Calculated properties

Compound & Space group & Theory & Result \\
\hline
CaMg$_2$Sb$_2$(0001) with a Sr$_2$TiO$_4$(001) overlayer & - & r2SCAN+rVV10 & interfacial work of separation 1.23 J m⁻²; shortest interatomic distance across the interface 1.94 Å; interface dipole -2.51 eV \\
La$_2$S$_4$Y$_3$ & C2/m & r2SCAN & unscreened free-carrier plasma energy ħω_p 3.58 eV; minimum Drude plasma frequency over polarization directions 3.01 eV; first (lowest) plasmon energy 12.49 eV; LSPR quality factor −ε′/ε″ (λ = 633 nm) 0.99; solar absorptance at zero transmittance 42 %; visible light transmission (VLT) through a 10 nm film 57 % \\